[DFT (r2SCAN)] La6CoSn2 (Fm-3m): bulk elastic modulus = 40 GPa
[DFT (PBEsol)] BaNi2Si2Sr (#99): bulk elastic modulus = 26 GPa
[DFT (r2SCAN)] Hf3P2Ru3Si (#189): bulk elastic modulus = 230 GPa
[DFT (r2SCAN)] AlO4Sb (#82): bulk elastic modulus = 17 GPa
[DFT (r2SCAN)] Cu2LaPt3 (#191): bulk elastic modulus = 167 GPa
[DFT (r2SCAN)] Ga8Ni4Y (#139): bulk elastic modulus = 131 GPa
[DFT (r2SCAN)] Fe2PtRh5 (#139): bulk elastic modulus = 248 GPa
[DFT (r2SCAN)] Ir7P6Sc4 (#229): bulk elastic modulus = 206 GPa
[DFT (r2SCAN)] U2N3 (P-3m1): bulk elastic modulus = 201 GPa
[DFT (LDA)] Cu2GaInO4 (#10): bulk elastic modulus = 169 GPa
[DFT (r2SCAN)] Mg2Rh3Si (#65): bulk elastic modulus = 161 GPa
[DFT (r2SCAN)] Ge2IrPd (#26): bulk elastic modulus = 162 GPa